Computed values

Q: What does r2SCAN give for MoNb₂Sb (space group Ama2, orthorhombic)?
A: The mean atoms-in-molecules (AIM) basin volume for Nb is 15.6 Å³, the mean atoms-in-molecules (AIM) basin volume for Mo is 17.7 Å³ and the mean atoms-in-molecules (AIM) basin volume for Sb is 21.7 Å³.

Q: What does r2SCAN give for AlAs₃Ca₂Pt₇ (space group I4̄m2, tetragonal)?
A: The As 4p orbital occupancy per atom is 3.9 and the occupied As 4p band centre relative to EF is -4.55 eV.